Computed values

* Rb₂W₂O₃(O₂)₄·3H₂O in P1̄, triclinic: r2SCAN shifted to the HSE06 gap onset of direct absorption at 1 per μm 4.85 eV, theoretical onset above band gap 0.02 eV, onset of direct absorption at 10 per μm 5.03 eV, direct absorption at 589 nm 0.00 per μm, efficiency of an ideal solar cell 0.5 μm thick by direct absorption 0.0 %
* ZnGaVO₄ in C2/m, monoclinic: r2SCAN+U shifted to the HSE06 gap onset of direct absorption at 1 per μm 2.85 eV, theoretical onset above band gap 0.07 eV, direct absorption at 589 nm 0.00 per μm, efficiency of an ideal solar cell 0.5 μm thick by direct absorption 5.8 %
* RbAsF₄ in P2₁, monoclinic: r2SCAN shifted to the HSE06 gap onset of direct absorption at 1 per μm 6.23 eV, theoretical onset above band gap 0.03 eV, onset of direct absorption at 10 per μm 6.24 eV, direct absorption at 589 nm 0.00 per μm, efficiency of an ideal solar cell 0.5 μm thick by direct absorption 0.0 %
* Ac₆WO₁₂ in R3̄, rhombohedral: r2SCAN shifted to the HSE06 gap onset of direct absorption at 1 per μm 4.55 eV, theoretical onset above band gap 0.08 eV, onset of direct absorption at 10 per μm 4.83 eV, direct absorption at 589 nm 0.00 per μm, efficiency of an ideal solar cell 0.5 μm thick by direct absorption 0.0 %
* BaNbO(IO₃)₅ in Cc, monoclinic: r2SCAN shifted to the HSE06 gap onset of direct absorption at 1 per μm 4.30 eV, theoretical onset above band gap 0.03 eV, onset of direct absorption at 10 per μm 4.62 eV, direct absorption at 589 nm 0.00 per μm, efficiency of an ideal solar cell 0.5 μm thick by direct absorption 0.0 %
* CsNiPdF₅ in Imma, orthorhombic: r2SCAN+U shifted to the HSE06 gap onset of direct absorption at 1 per μm 3.23 eV, theoretical onset above band gap 0.28 eV, onset of direct absorption at 10 per μm 5.34 eV, direct absorption at 589 nm 0.00 per μm, efficiency of an ideal solar cell 0.5 μm thick by direct absorption 1.7 %
* YMnF7 in P21/c: r2SCAN+U shifted to the HSE06 gap onset of direct absorption at 1 per μm 5.34 eV, theoretical onset above band gap 0.18 eV, onset of direct absorption at 10 per μm 5.94 eV, direct absorption at 589 nm 0.00 per μm, efficiency of an ideal solar cell 0.5 μm thick by direct absorption 0.0 %
* TlGd(CO3)2 in C2/c: r2SCAN shifted to the HSE06 gap onset of direct absorption at 1 per μm 6.11 eV, theoretical onset above band gap 0.41 eV, onset of direct absorption at 10 per μm 6.87 eV, direct absorption at 589 nm 0.00 per μm, efficiency of an ideal solar cell 0.5 μm thick by direct absorption 0.0 %
* AlPO₄ in P2₁, monoclinic: r2SCAN shifted to the HSE06 gap onset of direct absorption at 1 per μm 9.06 eV, theoretical onset above band gap 1.64 eV, onset of direct absorption at 10 per μm 9.57 eV, direct absorption at 589 nm 0.00 per μm, efficiency of an ideal solar cell 0.5 μm thick by direct absorption 0.0 %
* C₆H₁₂O₄ in P2/c, monoclinic: r2SCAN+rVV10 shifted to the HSE06 gap onset of direct absorption at 1 per μm 6.83 eV, theoretical onset above band gap 0.04 eV, direct absorption at 589 nm 0.00 per μm, efficiency of an ideal solar cell 0.5 μm thick by direct absorption 0.0 %
* MnPuCl₅ in C2/c, monoclinic: r2SCAN+U+rVV10 shifted to the HSE06 gap onset of direct absorption at 1 per μm 3.62 eV, theoretical onset above band gap 0.32 eV, onset of direct absorption at 10 per μm 5.78 eV, direct absorption at 589 nm 0.00 per μm, efficiency of an ideal solar cell 0.5 μm thick by direct absorption 1.1 %
* Rb₂NaYCl₆ in P2₁/c, monoclinic: r2SCAN+rVV10 shifted to the HSE06 gap onset of direct absorption at 1 per μm 6.84 eV, theoretical onset above band gap 0.10 eV, onset of direct absorption at 10 per μm 6.94 eV, direct absorption at 589 nm 0.00 per μm, efficiency of an ideal solar cell 0.5 μm thick by direct absorption 0.0 %
* Cs₃TlV₂O₈ in P3̄m1, trigonal: r2SCAN shifted to the HSE06 gap onset of direct absorption at 1 per μm 4.06 eV, theoretical onset above band gap 0.09 eV, onset of direct absorption at 10 per μm 5.05 eV, direct absorption at 589 nm 0.00 per μm, efficiency of an ideal solar cell 0.5 μm thick by direct absorption 0.0 %
* KNaMn₂F₆ in Cm, monoclinic: r2SCAN+U shifted to the HSE06 gap onset of direct absorption at 1 per μm 6.01 eV, theoretical onset above band gap 0.98 eV, onset of direct absorption at 10 per μm 6.92 eV, direct absorption at 589 nm 0.00 per μm, efficiency of an ideal solar cell 0.5 μm thick by direct absorption 0.0 %
* Cs4EuMg3F12 in R-3m: r2SCAN shifted to the HSE06 gap onset of direct absorption at 1 per μm 4.30 eV, theoretical onset above band gap 1.20 eV, onset of direct absorption at 10 per μm 4.56 eV, direct absorption at 589 nm 0.00 per μm, efficiency of an ideal solar cell 0.5 μm thick by direct absorption 0.1 %
* YAgNiF₆ in P3̄1c, trigonal: r2SCAN+U shifted to the HSE06 gap onset of direct absorption at 1 per μm 5.49 eV, theoretical onset above band gap 0.65 eV, onset of direct absorption at 10 per μm 5.62 eV, direct absorption at 589 nm 0.00 per μm, efficiency of an ideal solar cell 0.5 μm thick by direct absorption 0.0 %